Calculated properties

Calculations on LiBiTi₂O₆ (P4mm, No. 99) with DFT-HSE06 yield a conventional cell volume of 128.4 Å³, a number of formula units Z of 1 and a volume per atom of 12.84 Å³.
With DFT-PBEsol, we obtain for cubic LiI a volume of the unit cell (Z = 4) of 207.0 Å³.
Calculations on NaGaH₄ (Cmcm, No. 63) with optB88-vdW yield a volume of the conventional unit cell of 310.6 Å³ and a number of atoms in the cell of 24.
With RPBE, we obtain for TiN a unit cell volume of 78.47 Å³ and a number of atoms in the cell of 8.
With DFT-r2SCAN, we obtain for Na₃La₂US₆ (C2/m, No. 12) a unit-cell volume (Z = 2) of 602.4 Å³ and a volume per atom of 25.10 Å³.
Calculations on RbCo₂TaS₄ (Cm, No. 8) with r2SCAN+rVV10 yield a conventional cell volume (16 atoms) of 432.8 Å³.
With DFT-PBEsol, we obtain for WMoSiGe3 (Amm2) a cell volume of 173.8 Å³ and a number of formula units Z of 2.
With DFT-r2SCAN, we obtain for Ge₃HfO₈ (C2/m, No. 12) a unit cell volume (24 atoms) of 242.2 Å³.
Calculations on AuZn (R3̄m, No. 166) with r2SCAN+D4 yield a unit cell volume (hexagonal axes, 6 atoms) of 92.78 Å³ and a volume per atom of 15.46 Å³.
With MACE-MPA-0 (machine-learned potential), we obtain for Ca₂ZrTiO₆ (P4mm, No. 99) (remark: doubtful: it relaxed to a cell whose proportions differ from the given one's by over 8%) a conventional cell volume of 143.5 Å³ and a number of formula units Z of 1.
Calculations on ScNiCuAl (F4̄3m, No. 216) with DFT-r2SCAN yield a conventional cell volume (16 atoms) of 225.4 Å³.
With MACE-MPA-0 (machine-learned potential), we obtain for Re₂WMoO₁₂ (P4mm, No. 99) a conventional cell volume of 224.5 Å³ and a number of formula units Z of 1.